Calculated properties

Task: estimate the PET-OMAD-S (machine-learned potential) result for ordered ScSb$_{0.25}$As$_{0.75}$ [Pm$\bar{3}$m, No. 221] (remark: doubtful: differences from other cells or methods may come from unequal k-meshes, smearings or other settings).
Answer: mean linear expansion coefficient α at room temperature 9.880 ppm/°C, Gruneisen gamma at room temperature 1.288, heat capacity C$_p$ at room temperature 47.38 J/(mol K) and entropy (298.15 K) 64.16 J/(mol K)